MnPbSc (P4/nmm, #129); HSE06 (remark: another spin order may be lower); net moment 3.88 μB/formula unit
Fe3O3S2Sr2 (Pbam, #55); PBEsol (remark: other calculations of this phase find no net moment); total magnetization 10.68 μB per formula unit
BaMn2Se3 (Cmcm, #63); r2SCAN+rVV10; net moment per formula unit 0.00 μB
Mn4O7 (R-3, #148); r2SCAN+U; magnetic moment 0.00 μB/formula unit
Fe2MgPt9 (P4/mmm, #123); r2SCAN; total magnetic moment 0.00 μB per formula unit
Cl6MnTi (R-3, #148); DD-RSH-CAM (remark: another spin order may be lower); total spin moment per formula unit 5.00 μB
Co3MnPbSn3 (R3, #146); optB88-vdW (remark: another spin order may be lower); net moment per formula unit 2.61 μB
O4P2SV (P4/n, #85); r2SCAN+U; total magnetic moment 0.00 μB per formula unit
AsInNi5 (P4/mmm, #123); r2SCAN; magnetic moment per formula unit 0.00 μB
MnP-type chromium arsenide; r2SCAN+D3 (remark: in its own antiferromagnetic order); net moment 0.00 μB/formula unit
Gd3InO (Pm-3m); PBEsol (remark: other calculations of this phase find no net moment); total magnetic moment per formula unit 21.11 μB
Lu4Os (I4/mmm, #139); PBEsol; magnetic moment 0.00 μB/formula unit
C2Si2SnV (P3m1, #156); PBEsol (remark: another spin order may be lower); total magnetic moment 1.43 μB/formula unit
LiLa2Ir3 (R-3m); PBE; total magnetic moment 0.00 μB per formula unit
cryolite-type sodium hexafluorogallate; r2SCAN; total magnetization 0.00 μB per formula unit
ZrS2 (P21/m); r2SCAN+rVV10; magnetic moment per formula unit 0.00 μB
BiPTa7 (C2/m, #12); r2SCAN+rVV10; total magnetization 0.00 μB per formula unit
CaNbF6 (C2/m); r2SCAN; magnetic moment 1.00 μB per formula unit
Lu4O12Zr3 (P-1, #2); r2SCAN; total magnetic moment per formula unit 0.00 μB
Ge2K2O6Zn (C222_1, #20); r2SCAN; total magnetic moment per formula unit 0.00 μB
nickel tungstate (C2/m, #12); r2SCAN+U; magnetic moment per formula unit 2.00 μB
BaCoGa2Pt (P2_1/c, #14); PBE; total magnetization 0.00 μB per formula unit
INi2Y2 (P-6m2, #187); r2SCAN+rVV10 (remark: the magnetic order is undecided); net moment per formula unit 0.62 μB
Mn2PtAu (P4/mmm); PBE; magnetic moment 0.00 μB per formula unit